DFT results

Pt5B2 (C2/c, #15) by r2SCAN meta-GGA => states at the Fermi level 0.31 per eV per atom
SiCl4 (C2/c, #15), at 3 GPa by PET-MAD-S 1.6+D3(BJ) (machine-learned potential) => volume 22.7 Å³/atom
monoclinic AsS2(100) on top of orthorhombic Ca2Sn(001) by r²SCAN+rVV10 with HSE06 band edges => valence offset (film less substrate) -1.57 eV, conduction offset (film less substrate) 0.100 eV
FeV4O12 (P1, #1) by r²SCAN+U => mean spins with what they induce (Fe) 4 μB